{"formula": "cerium yttrium selenide CeYSe3", "sg": "Cmcm", "xc": "r2SCAN+rVV10", "atomization energy per atom [eV/atom]": 5.57, "crystal density [g/cm3]": 5.74}
{"formula": "lithium actinium vanadium nitride LiAcVN3", "sg": "Cmcm", "xc": "r2SCAN", "atomization energy per atom [eV/atom]": 5.24, "crystal density [g/cm3]": 7.35, "ΔHf (incl. SOC) [eV/atom]": -1.212}
{"formula": "Ba3Sr intermetallic", "sg": "Cmcm", "xc": "r2SCAN", "atomization energy per atom [eV/atom]": 1.97, "crystal density [g/cm3]": 3.31}
{"formula": "La2Y", "sg": "Immm", "xc": "r2SCAN", "atomization energy per atom [eV/atom]": 3.96, "crystal density [g/cm3]": 5.70}
{"formula": "Ba4SbP", "sg": "C2/c", "xc": "r2SCAN+rVV10", "atomization energy per atom [eV/atom]": 3.59, "crystal density [g/cm3]": 4.69, "ΔHf (incl. SOC) [eV/atom]": -1.047}
{"formula": "MgSb4Te7", "sg": "P-3m1", "xc": "r2SCAN+rVV10", "atomization energy per atom [eV/atom]": 2.82, "crystal density [g/cm3]": 6.11, "ΔHf (incl. SOC) [eV/atom]": -0.264}
{"formula": "CeNpPSe", "sg": "R3m", "xc": "r2SCAN", "atomization energy per atom [eV/atom]": 5.40, "crystal density [g/cm3]": 7.85, "ΔHf (incl. SOC) [eV/atom]": -1.839}
{"formula": "sodium iodate", "sg": "R3m", "xc": "AFQMC", "atomization energy per atom [eV/atom]": 3.027}
{"formula": "BaSr6Ca5 intermetallic", "sg": "C2/m", "xc": "r2SCAN", "atomization energy per atom [eV/atom]": 1.91, "crystal density [g/cm3]": 2.31}
{"formula": "yttrium bismuth ruthenium oxide Y3BiRu4O14", "sg": "R-3m", "xc": "r2SCAN", "atomization energy per atom [eV/atom]": 5.77, "crystal density [g/cm3]": 6.91, "ΔHf (incl. SOC) [eV/atom]": -2.126}
{"formula": "K3Sc2NpTe6", "sg": "C2/m", "xc": "r2SCAN+rVV10", "atomization energy per atom [eV/atom]": 4.05, "crystal density [g/cm3]": 4.98, "ΔHf (incl. SOC) [eV/atom]": -1.433}
{"formula": "strontium neptunium nitride SrNpN3", "sg": "C2/m", "xc": "r2SCAN", "atomization energy per atom [eV/atom]": 5.27, "crystal density [g/cm3]": 8.20, "ΔHf (incl. SOC) [eV/atom]": -1.204}